{"formula": "Mg-Cu-Al compound MgCu4Al8", "sg": "#139", "xc": "r2SCAN", "absorption cross section per unit volume of a small sphere in water from 400 to 700 nm [μm²/μm³]": 6.4, "absorption cross section per unit volume of a small sphere in water from 700 to 1350 nm [μm²/μm³]": 2.3}
{"formula": "Nb6Mn6Ge4BSb", "sg": "#189", "xc": "r2SCAN", "atomic volume [Å^3/atom]": 15}